Calculated properties

## Ca2Pt2Sn (C2/c)
r²SCAN results
elastic constant C46: 3.5 GPa

## Ba2InSbSe5 (Cmc2_1), Tm_{Sb}, growth conditions giving the lowest defect formation energy
r2SCAN+rVV10 with HSE06 band edges results
remark: By its imaginary polar vibration the perfect crystal would distort at 0 K, and these numbers are for the undistorted form
formation energy with the Fermi level at midgap: -0.04 eV

## ScMgTi (P4/nmm)
r²SCAN results
ηQ(Ti): 0.85
Ti NQCC (absolute value): 2.12 MHz
highest nuclear quadrupole resonance frequency of titanium: 0.419 MHz

## Ta2CoAl3 (R-3m)
BEEF-vdW results
compression modulus: 175 GPa

## P2O5 (Fdd2)
r2SCAN with HSE06 band edges results
remark: only lower bounds
p-type pinning energy E_pin(p) − E_VBM: 1.19 eV

## Bi2MgSe4 (R-3m)
HSE06 with spin–orbit coupling results
Seebeck coefficient S (undoped, DOS scattering, 300 K): -623 μV K⁻¹
Seebeck coefficient S (undoped, DOS scattering, 600 K): -352 μV K⁻¹
Seebeck coefficient S (undoped, DOS scattering, 900 K): -248 μV K⁻¹

## PrNiO3 (R-3c)
r2SCAN+U results
Pr 5d electron count per atom (filled states): 1.2
occupied Pr 5d band centre relative to EF: -3.32 eV
Ni 3d electron count per atom (filled states): 8.0
occupied Ni 3d band centre relative to EF: -3.84 eV
O 2p electron count per atom (filled states): 4.9
occupied O 2p band centre relative to EF: -3.02 eV

## NASICON-type Na4Zr2Ge3O12
r²SCAN results
energy above hull (E_hull): 14 meV/atom
atomization energy per atom: 5.36 eV/atom
calculated density: 3.91 g/cc